Simulation summary

## BaAuGa2Si (space group I4mm)
PET-OMat-S (machine-learned potential) results
softest optical mode frequency at q = 0 (negative if unstable): 79.86 1/cm

## L12 PtNi3 (space group Pm-3m), no spin
GGA-PBEsol results
lattice parameter a: 3.588 Å
ρ_calc: 13.34 g/cc
average distance from each atom to its closest neighbor: 2.537 Å
measured: PtNi3 (L1_2, Pm-3m): a = 3.65 Å